First-principles data

| Compound | Symmetry | System | Theory | Remark | Result |
|---|---|---|---|---|---|
| cubic PtK2Br6 | Fm-3m | n-type carriers | HSE06 with spin–orbit coupling | - | Seebeck coefficient S at T = 900 K and doping concentration 1e+18 cm⁻³ -627 uV/K; Seebeck coefficient S at T = 900 K and doping concentration 1e+19 cm⁻³ -430 uV/K; Seebeck coefficient S at T = 900 K and doping concentration 1e+20 cm⁻³ -237 uV/K; Seebeck coefficient S at T = 900 K and doping concentration 1e+21 cm⁻³ -78 uV/K |
| CuNa2As | Cmcm | hole carriers | HSE06 with spin–orbit coupling | - | Seebeck coefficient S at T = 900 K and doping concentration 1e+18 cm⁻³ 655 uV/K; Seebeck coefficient S at T = 900 K and doping concentration 1e+19 cm⁻³ 461 uV/K; Seebeck coefficient S at T = 900 K and doping concentration 1e+20 cm⁻³ 277 uV/K; Seebeck coefficient S at T = 900 K and doping concentration 1e+21 cm⁻³ 134 uV/K |
| C8H6CdClN3O3S | P21 | n-type carriers | HSE06 with spin–orbit coupling | The electrons are so heavy that they may hop rather than move in bands, which the calculation assumes | Seebeck coefficient S at T = 900 K and doping concentration 1e+18 cm⁻³ -788 uV/K; Seebeck coefficient S at T = 900 K and doping concentration 1e+19 cm⁻³ -589 uV/K; Seebeck coefficient S at T = 900 K and doping concentration 1e+20 cm⁻³ -390 uV/K; Seebeck coefficient S at T = 900 K and doping concentration 1e+21 cm⁻³ -183 uV/K |
| PdSO3 | P21/m | n-type carriers | r2SCAN with spin–orbit coupling | The undoped crystal's own electrons and holes change the coefficient by 10 μV/K or more up to 10¹⁸ per cm³ at 900 K, and the second set's often at heavier doping and lower temperature too. Those values hang on the gap, and on giving electrons and holes the same relaxation time. r2SCAN usually makes a gap too narrow. HSE06 gives these bands a gap of 2.38 eV | Seebeck coefficient S at T = 900 K and doping concentration 1e+18 cm⁻³ -594 uV/K; Seebeck coefficient S at T = 900 K and doping concentration 1e+19 cm⁻³ -454 uV/K; Seebeck coefficient S at T = 900 K and doping concentration 1e+20 cm⁻³ -259 uV/K; Seebeck coefficient S at T = 900 K and doping concentration 1e+21 cm⁻³ -102 uV/K |
| kyawthuite (BiSbO4) | C2/c | n-type carriers | HSE06 with spin–orbit coupling | - | Seebeck coefficient S at T = 900 K and doping concentration 1e+18 cm⁻³ -643 uV/K; Seebeck coefficient S at T = 900 K and doping concentration 1e+19 cm⁻³ -445 uV/K; Seebeck coefficient S at T = 900 K and doping concentration 1e+20 cm⁻³ -250 uV/K; Seebeck coefficient S at T = 900 K and doping concentration 1e+21 cm⁻³ -84 uV/K |
| rhombohedral AgBiSe2 | R-3m | holes | r2SCAN with spin–orbit coupling | The undoped crystal's own electrons and holes change the coefficient by 10 μV/K or more up to 10¹⁸ per cm³ at 300 K, up to 10¹⁹ at 600 K and up to 10²⁰ at 900 K, and the second set's often at heavier doping and lower temperature too. Those values hang on the gap, and on giving electrons and holes the same relaxation time. r2SCAN usually makes a gap too narrow. HSE06 gives these bands a gap of 0.38 eV | Seebeck coefficient S at T = 900 K and doping concentration 1e+18 cm⁻³ 124 uV/K; Seebeck coefficient S at T = 900 K and doping concentration 1e+19 cm⁻³ 162 uV/K; Seebeck coefficient S at T = 900 K and doping concentration 1e+20 cm⁻³ 286 uV/K; Seebeck coefficient S at T = 900 K and doping concentration 1e+21 cm⁻³ 149 uV/K |
| ZrBr | R-3m | electrons | HSE06 with spin–orbit coupling | - | Seebeck coefficient S at T = 900 K and doping concentration 1e+18 cm⁻³ -1 uV/K; Seebeck coefficient S at T = 900 K and doping concentration 1e+19 cm⁻³ -5 uV/K; Seebeck coefficient S at T = 900 K and doping concentration 1e+20 cm⁻³ -43 uV/K; Seebeck coefficient S at T = 900 K and doping concentration 1e+21 cm⁻³ -182 uV/K |
| PdSnS3 | C2/m | holes | HSE06 with spin–orbit coupling | - | Seebeck coefficient S at T = 900 K and doping concentration 1e+18 cm⁻³ 649 uV/K; Seebeck coefficient S at T = 900 K and doping concentration 1e+19 cm⁻³ 451 uV/K; Seebeck coefficient S at T = 900 K and doping concentration 1e+20 cm⁻³ 258 uV/K; Seebeck coefficient S at T = 900 K and doping concentration 1e+21 cm⁻³ 106 uV/K |
| LiNaS | P4/nmm | n-type carriers | HSE06 with spin–orbit coupling | - | Seebeck coefficient S at T = 900 K and doping concentration 1e+18 cm⁻³ -494 uV/K; Seebeck coefficient S at T = 900 K and doping concentration 1e+19 cm⁻³ -299 uV/K; Seebeck coefficient S at T = 900 K and doping concentration 1e+20 cm⁻³ -128 uV/K |
| Be(OH)2 | P212121 | electrons | r2SCAN with spin–orbit coupling | - | Seebeck coefficient S at T = 900 K and doping concentration 1e+18 cm⁻³ -556 uV/K; Seebeck coefficient S at T = 900 K and doping concentration 1e+19 cm⁻³ -359 uV/K; Seebeck coefficient S at T = 900 K and doping concentration 1e+20 cm⁻³ -174 uV/K |
| β-V2Mg2O7 | - | n-type carriers | r2SCAN with spin–orbit coupling | The electrons are so heavy that they may hop rather than move in bands, which the calculation assumes | Seebeck coefficient S at T = 900 K and doping concentration 1e+18 cm⁻³ -831 uV/K; Seebeck coefficient S at T = 900 K and doping concentration 1e+19 cm⁻³ -632 uV/K; Seebeck coefficient S at T = 900 K and doping concentration 1e+20 cm⁻³ -434 uV/K; Seebeck coefficient S at T = 900 K and doping concentration 1e+21 cm⁻³ -236 uV/K |
| ReAgO4 | I41/a | n-type carriers | r2SCAN with spin–orbit coupling | - | Seebeck coefficient S at T = 900 K and doping concentration 1e+18 cm⁻³ -716 uV/K; Seebeck coefficient S at T = 900 K and doping concentration 1e+19 cm⁻³ -518 uV/K; Seebeck coefficient S at T = 900 K and doping concentration 1e+20 cm⁻³ -321 uV/K; Seebeck coefficient S at T = 900 K and doping concentration 1e+21 cm⁻³ -137 uV/K |
| AgZn3InS5 | P1 | holes | HSE06 with spin–orbit coupling | - | Seebeck coefficient S at T = 900 K and doping concentration 1e+18 cm⁻³ 716 uV/K; Seebeck coefficient S at T = 900 K and doping concentration 1e+19 cm⁻³ 518 uV/K; Seebeck coefficient S at T = 900 K and doping concentration 1e+20 cm⁻³ 323 uV/K; Seebeck coefficient S at T = 900 K and doping concentration 1e+21 cm⁻³ 142 uV/K |
| SnIn2ZnP4 | I-42m | hole carriers | r2SCAN with spin–orbit coupling | - | Seebeck coefficient S at T = 900 K and doping concentration 1e+18 cm⁻³ 678 uV/K; Seebeck coefficient S at T = 900 K and doping concentration 1e+19 cm⁻³ 487 uV/K; Seebeck coefficient S at T = 900 K and doping concentration 1e+20 cm⁻³ 293 uV/K; Seebeck coefficient S at T = 900 K and doping concentration 1e+21 cm⁻³ 121 uV/K |
| InSnSbSe | R3m | holes | r2SCAN with spin–orbit coupling | The undoped crystal's own electrons and holes change the coefficient by 10 μV/K or more up to 10²⁰ per cm³ at 300 K, up to 10²⁰ at 600 K and up to 10²¹ at 900 K, and the second set's often at heavier doping and lower temperature too. Those values hang on the overlap, and on giving electrons and holes the same relaxation time. r2SCAN can close a real gap. HSE06 gives these bands no gap | Seebeck coefficient S at T = 900 K and doping concentration 1e+18 cm⁻³ 23 uV/K; Seebeck coefficient S at T = 900 K and doping concentration 1e+19 cm⁻³ 26 uV/K; Seebeck coefficient S at T = 900 K and doping concentration 1e+20 cm⁻³ 49 uV/K; Seebeck coefficient S at T = 900 K and doping concentration 1e+21 cm⁻³ 59 uV/K |
| Sn2O3 | R-3 | electrons | r2SCAN with spin–orbit coupling | - | Seebeck coefficient S at T = 900 K and doping concentration 1e+18 cm⁻³ -794 uV/K; Seebeck coefficient S at T = 900 K and doping concentration 1e+19 cm⁻³ -596 uV/K; Seebeck coefficient S at T = 900 K and doping concentration 1e+20 cm⁻³ -397 uV/K; Seebeck coefficient S at T = 900 K and doping concentration 1e+21 cm⁻³ -199 uV/K |
| MgS | P63mc | hole carriers | HSE06 with spin–orbit coupling | - | Seebeck coefficient S at T = 900 K and doping concentration 1e+18 cm⁻³ 825 uV/K; Seebeck coefficient S at T = 900 K and doping concentration 1e+19 cm⁻³ 627 uV/K; Seebeck coefficient S at T = 900 K and doping concentration 1e+20 cm⁻³ 430 uV/K; Seebeck coefficient S at T = 900 K and doping concentration 1e+21 cm⁻³ 242 uV/K |
| Ga2S3 | Imm2 | n-type carriers | HSE06 with spin–orbit coupling | - | Seebeck coefficient S at T = 900 K and doping concentration 1e+18 cm⁻³ -489 uV/K; Seebeck coefficient S at T = 900 K and doping concentration 1e+19 cm⁻³ -297 uV/K; Seebeck coefficient S at T = 900 K and doping concentration 1e+20 cm⁻³ -152 uV/K |
| orthorhombic TaAgO3 | - | n-type carriers | r2SCAN with spin–orbit coupling | - | Seebeck coefficient S at T = 900 K and doping concentration 1e+18 cm⁻³ -724 uV/K; Seebeck coefficient S at T = 900 K and doping concentration 1e+19 cm⁻³ -526 uV/K; Seebeck coefficient S at T = 900 K and doping concentration 1e+20 cm⁻³ -331 uV/K; Seebeck coefficient S at T = 900 K and doping concentration 1e+21 cm⁻³ -148 uV/K |
| Mo2Sb2O11 | R-3m | n-type carriers | HSE06 with spin–orbit coupling | - | Seebeck coefficient S at T = 900 K and doping concentration 1e+18 cm⁻³ -677 uV/K; Seebeck coefficient S at T = 900 K and doping concentration 1e+19 cm⁻³ -479 uV/K; Seebeck coefficient S at T = 900 K and doping concentration 1e+20 cm⁻³ -284 uV/K; Seebeck coefficient S at T = 900 K and doping concentration 1e+21 cm⁻³ -122 uV/K |
| chalcopyrite SnZnN2 | I-42d | n-type carriers | HSE06 with spin–orbit coupling | - | Seebeck coefficient S at T = 900 K and doping concentration 1e+18 cm⁻³ -366 uV/K; Seebeck coefficient S at T = 900 K and doping concentration 1e+19 cm⁻³ -183 uV/K; Seebeck coefficient S at T = 900 K and doping concentration 1e+20 cm⁻³ -64 uV/K |
| InAsTe3 | P21/m | n-type carriers | r2SCAN with spin–orbit coupling | The undoped crystal's own electrons and holes change the coefficient by 10 μV/K or more up to 10¹⁹ per cm³ at 300 K, up to 10²⁰ at 600 K and up to 10²⁰ at 900 K, and the second set's often at heavier doping and lower temperature too. Those values, of which some even have their sign reversed, hang on the overlap, and on giving electrons and holes the same relaxation time. r2SCAN can close a real gap. HSE06 gives these bands a gap of 0.09 eV | Seebeck coefficient S at T = 900 K and doping concentration 1e+18 cm⁻³ -71 uV/K; Seebeck coefficient S at T = 900 K and doping concentration 1e+19 cm⁻³ -75 uV/K; Seebeck coefficient S at T = 900 K and doping concentration 1e+20 cm⁻³ -105 uV/K; Seebeck coefficient S at T = 900 K and doping concentration 1e+21 cm⁻³ -74 uV/K |
| Ba(BF4)2 | C2/m | electrons | r2SCAN with spin–orbit coupling | - | Seebeck coefficient S at T = 900 K and doping concentration 1e+18 cm⁻³ -666 uV/K; Seebeck coefficient S at T = 900 K and doping concentration 1e+19 cm⁻³ -469 uV/K; Seebeck coefficient S at T = 900 K and doping concentration 1e+20 cm⁻³ -277 uV/K; Seebeck coefficient S at T = 900 K and doping concentration 1e+21 cm⁻³ -120 uV/K |
| CuCsO | Cmcm | n-type carriers | r2SCAN with spin–orbit coupling | The undoped crystal's own electrons and holes change the coefficient by 10 μV/K or more up to 10¹⁸ per cm³ at 900 K, and the second set's often at heavier doping and lower temperature too. Those values hang on the gap, and on giving electrons and holes the same relaxation time. r2SCAN usually makes a gap too narrow. HSE06 gives these bands a gap of 2.20 eV | Seebeck coefficient S at T = 900 K and doping concentration 1e+18 cm⁻³ -663 uV/K; Seebeck coefficient S at T = 900 K and doping concentration 1e+19 cm⁻³ -485 uV/K; Seebeck coefficient S at T = 900 K and doping concentration 1e+20 cm⁻³ -290 uV/K; Seebeck coefficient S at T = 900 K and doping concentration 1e+21 cm⁻³ -113 uV/K |